| crystal | symmetry | method | bulk elastic modulus [GPa] |
|---|---|---|---|
| LiCu8 | I4/mmm, #139 | DFT (r2SCAN) | 135 |
| ordered PdI1.5Br0.5 | P-4, #81 | DFT (r2SCAN) | 15 |
| Sr3Zn4 | Immm | DFT (r2SCAN) | 29 |
| Ti3Al2O | P4_132, #213 | DFT (r2SCAN) | 158 |
| Zn6Ga5Al | C2/m, #12 | DFT (r2SCAN) | 75 |
| Zr5Mn4Au | P4/mmm, #123 | DFT (r2SCAN) | 91 |
| Sr2Y2Si2O | I4/mmm, #139 | DFT (r2SCAN) | 61 |
| MgCuGa5 | P4/mmm | DFT (r2SCAN) | 69 |